DFT results

| Crystal | Symmetry | Theory | Mean-field critical temperature [K] | θCW [K] | Spin-wave bandwidth [meV] |
|---|---|---|---|---|---|
| BaSr2RuO5 | Immm | r²SCAN | 403 | 361 | 239 |